HSE06 run on Al5N4As (R-3m) finished: unit cell volume (hexagonal axes, 30 atoms) = 306.5 Å³
r2SCAN+rVV10 run on Sr2InBi4 (P-4m2) finished: unit cell volume = 243.0 Å³, number of formula units Z = 1
r2SCAN+rVV10+SOC run on SbAsSSe2 (C2/m) finished: unit cell volume (20 atoms) = 487.3 Å³
r2SCAN+rVV10 run on C4H4ClN3 (P21/c) finished: unit cell volume (Z = 4) = 493.0 Å³
r2SCAN+D3(BJ) run on SiS (Cmc21) finished: unit cell volume (Z = 4) = 176.7 Å³
r2SCAN run on Nd2Y (R-3m) finished: unit cell volume (hexagonal axes, Z = 3) = 318.8 Å³
r2SCAN run on KCaAs (P63/mmc) finished: unit cell volume = 162.0 Å³, number of atoms in the cell = 6
r2SCAN run on TaWMo2 (Cmm2) finished: unit cell volume = 129.7 Å³, number of atoms in the cell = 8, volume per atom = 16.21 Å³
PBEsol run on Ag5Pt (Pmmm) finished: unit cell volume = 97.62 Å³, number of formula units Z = 1
r2SCAN+rVV10 run on Ge3Te4 (R-3m) finished: unit cell volume (hexagonal axes, Z = 3) = 572.2 Å³
r2SCAN run on CaSc7Ta2C6Cl6 (C2/m) finished: unit cell volume (44 atoms) = 715.4 Å³
PBE0 run on KPF6 (F-43m) finished: unit cell volume = 557.1 Å³, number of atoms in the cell = 32